{"formula": "Na2AgUCl8 (sodium silver uranium chloride)", "sg": "P2/m, monoclinic", "xc": "r2SCAN+U shifted to the HSE06 gap", "calculated energy difference ΔE (absorption onset minus band gap) [eV]": 0.03, "589 nm absorption coefficient due to k-conserving transitions [per μm]": 2.8, "ideal solar cell efficiency for a 0.5 μm thick absorber with direct absorption only [%]": 25.8}
{"formula": "beta-silver iodate", "xc": "HSE06", "calculated energy gap [eV]": 3.83, "experiment": "AgIO3 (Pca21): band gap 3.4 eV (approximate value)"}
{"formula": "YCo2SiB", "sg": "I4mm", "xc": "r²SCAN", "intensity reflection coefficient at 450 nm [%]": 42, "intensity reflection coefficient at 550 nm [%]": 43, "intensity reflection coefficient at 633 nm [%]": 52, "intensity reflection coefficient at 650 nm [%]": 52}
{"formula": "cadmium cyanamide (CdCN2)", "sg": "R-3m, rhombohedral", "case": "cadmium self-interstitial (Cd_i)", "xc": "DD-RSH-CAM", "remark": "further charges may be stable", "(2+/0) defect level above the top of the valence band [eV]": 1.80, "(2+/0) defect level below the bottom of the conduction band [eV]": 2.78}
{"formula": "intermetallic Hf4RhAu", "sg": "P4/mmm, tetragonal", "xc": "r²SCAN", "calculated electronic band gap Eg with SOC included [eV]": 0.00}
{"formula": "monoclinic hafnium oxide", "case": "complex formed by a substitutional barium impurity at the hafnium site and a substitutional tantalum impurity at the hafnium site (Ba_Hf–Ta_Hf)", "xc": "r²SCAN", "minimum energy found with respect to the nearest pair for charge -1 and defect–defect distance 4.54 Å [eV]": 0.40}
{"formula": "MgCu2GeSe4", "sg": "I-42m, tetragonal", "case": "neutral copper antisite on the magnesium site (Cu_Mg), 32-atom cell", "xc": "PBEsol", "calculated electronic gap between occupied and empty levels [eV]": 0.000}
{"formula": "lead(IV) sulfide (PbS2)", "sg": "C2/c, monoclinic", "xc": "HSE06 with spin-orbit coupling", "Eg,dir − Eg (HSE06+SOC) [eV]": 0.26, "HSE06 energy gap without minus with spin-orbit interaction [eV]": 0.18}
{"formula": "Ca2InAlS5 (calcium indium aluminum sulfide)", "sg": "Cmc21, orthorhombic", "case": "holes", "xc": "r2SCAN + spin-orbit coupling", "maximum PF/τ at 600 K [×10¹⁰ W/(m K² s)]": 24, "maximum PF/τ at 900 K [×10¹⁰ W/(m K² s)]": 33}
{"formula": "PbCuScS3", "sg": "Cmcm", "xc": "r²SCAN", "6s orbital population per Pb atom (occupied states)": 2.0, "centre of gravity of the occupied Pb 6s states with respect to the top of the valence band [eV]": -7.59, "6p orbital population per Pb atom (occupied states)": 1.4, "3d orbital population per Cu atom (occupied states)": 9.7, "centre of gravity of the occupied Cu 3d states with respect to the top of the valence band [eV]": -2.15, "3d orbital population per Sc atom (occupied states)": 1.7}
{"formula": "SrFeTeO6", "sg": "C2, monoclinic", "case": "at 600 K", "xc": "r2SCAN+U", "phonon frequency below which 50% of the heat is carried [cm^-1]": 70, "phonon frequency below which 90% of the heat is carried [cm^-1]": 273}
{"formula": "BaTe3 (101) deposited on PbI2 (0001)", "xc": "r2SCAN+rVV10 with HSE06 band edges", "valence-band offset (BaTe3 minus PbI2) [eV]": 0.918, "conduction-band offset (BaTe3 minus PbI2) [eV]": 0.102}
{"formula": "neptunium diarsenide (NpAs2)", "sg": "P4/nmm, tetragonal", "xc": "r²SCAN", "density [g/cm³]": 9.74}
{"formula": "amorphous SrTiO3", "case": "interstitial Ag", "xc": "HSE06", "remark": "this method missed its lab check; a learned potential made the glass", "σ of the vertical level E − EV over sites, q = +2 → +1 [eV]": 0.26, "σ of the vertical level E − EV over sites, q = 0 → +1 [eV]": 0.24, "σ of the vertical level E − EV over sites, q = -1 → 0 [eV]": 0.44}
{"formula": "C11H9N5O", "sg": "P21, monoclinic", "xc": "r2SCAN+rVV10", "CBM effective mass [m0]": 3.20}
{"formula": "Ca2CoSbO6", "sg": "P21/c, monoclinic", "xc": "HSE06", "high-frequency relative permittivity": 4.55, "refr. index": 2.13, "birefringence magnitude": 0.085, "R (below Eg)": 0.131, "electronic dipole polarizability [Å³ per formula unit]": 15.0}
{"formula": "intermetallic Pt5Ni3", "sg": "R-3m, rhombohedral", "xc": "SevenNet-0 (machine-learned potential)", "shear modulus (VRH average) [GPa]": 68.71, "Young's modulus (Voigt–Reuss–Hill average) [GPa]": 188.7, "c11 [GPa]": 370.0, "c12 [GPa]": 205.4, "c13 [GPa]": 181.0, "c33 [GPa]": 361.5}
{"formula": "ReGaSi (rhenium gallium silicide)", "sg": "P4/nmm, tetragonal", "xc": "r²SCAN", "electron effective mass in the ab plane [m0]": 0.61, "effective electron mass in the c direction [m0]": 0.41}
{"formula": "ordered YAgSe1.5S0.5", "sg": "Cm, monoclinic", "xc": "r²SCAN", "peak center of the strongest Raman line [cm^-1]": 155, "area percentage of the strongest Raman peak": 13, "absolute Raman scattering efficiency of the strongest line [×10⁻⁹ per cm per sr]": 260, "summed Raman efficiency ΣS_i (all peaks) [×10⁻⁹ per cm per sr]": 2100, "average ion-clamped dielectric constant": 7.64}
{"formula": "iron oxyhydroxide (FeO(OH))", "sg": "Cm, monoclinic", "xc": "r2SCAN+U+rVV10", "magnetization M [μ_B/atom]": 0.00}
{"formula": "ordered CuGa0.5Al0.5S2", "sg": "I-4, tetragonal", "case": "iron interstitial (Fe_i)", "xc": "the study of a defect in HSE06 (with r2SCAN's lattice and size correction)", "donor ionisation energy EC − ED calculated with HSE06 [eV]": 0.79, "HSE06-calculated depth ΔE of the deepest defect level from the closer of Ec and Ev [eV]": 0.79}
{"formula": "InGaAl4P2As4", "sg": "Cm", "case": "+3% biaxial strain in the (100) plane, other dimensions held", "xc": "PBEsol", "lowest zone-center optical phonon frequency (negative if imaginary) [cm^-1]": 68.16}
{"formula": "ordered Al2Sn0.5Ge0.5Te", "sg": "I-4, tetragonal", "case": "-1.2% uniaxial strain along [110]", "xc": "r²SCAN", "average volume per atom [Å^3/atom]": 28.3}
{"formula": "Sc4ZrAg", "sg": "P4/mmm", "xc": "SG4", "D(E) averaged from about 0.2 eV below to about 0.2 eV above EF [states/eV per atom]": 1.544}
{"formula": "intermetallic Cu2Pt3", "sg": "P-3m1, trigonal", "xc": "AM05", "D(E) averaged from about 0.2 eV below to about 0.2 eV above EF [states/eV per atom]": 1.421}
{"formula": "PdSnSe4 (palladium tin selenide)", "sg": "C2/m, monoclinic", "case": "freestanding sheet, 1 layer", "xc": "r²SCAN", "CBM depth below vacuum [eV]": 5.18}
{"formula": "Y2TeSeF2", "sg": "C2/m, monoclinic", "case": "+0.5% biaxial strain in the (010) plane", "xc": "r²SCAN", "longest Y bond length in the first coordination shell [Å]": 3.013, "strain along the (010) plane normal [%]": -0.351}
{"formula": "lithium orthogermanate (Li4GeO4)", "sg": "Cmcm, orthorhombic", "case": "substitutional europium impurity at the lithium site (Eu_Li), site 8g at 0.15 0.27 0.25, in the growth that favours it most", "xc": "r2SCAN with HSE06 band edges", "E_form at the VBM (q = +2) [eV]": -3.56, "E_form at the VBM (q = +1) [eV]": -1.22, "E_form at the VBM (q = 0) [eV]": 4.09, "E_form at the VBM (q = -1) [eV]": 8.45, "E_form at the VBM (q = -2) [eV]": 14.74, "E_form at the VBM (q = -3) [eV]": 21.06}
{"formula": "SrAl2Te4 (strontium aluminum telluride)", "sg": "Cccm, orthorhombic", "xc": "r2SCAN+rVV10 shifted to the HSE06 gap", "calculated energy difference ΔE (absorption onset minus band gap) [eV]": 0.98, "lowest photon energy with direct absorption coefficient α_dir ≥ 10 μm⁻¹ [eV]": 3.46, "589 nm absorption coefficient due to k-conserving transitions [per μm]": 0.00, "ideal solar cell efficiency for a 0.5 μm thick absorber with direct absorption only [%]": 2.3}
{"formula": "PbGeSi3", "sg": "R3m, rhombohedral", "xc": "vdW-DF3-opt1", "D(E) averaged from about 0.2 eV below to about 0.2 eV above EF [states/eV per atom]": 0.139}
{"formula": "ordered Sr0.5Ca0.5TiN2", "sg": "P4mm, tetragonal", "xc": "r²SCAN", "remark": "signs depend on the cell's orientation", "r51 [pm/V]": -1.03, "r13 [pm/V]": -0.34, "r33 [pm/V]": 0.05}
{"formula": "intermetallic TiNbVW", "sg": "F-43m, cubic", "case": "+0.75% biaxial strain in the (001) plane", "xc": "PET-OMAD-S (machine-learned potential)", "lowest zone-center optical phonon frequency (negative if imaginary) [cm^-1]": 146.6}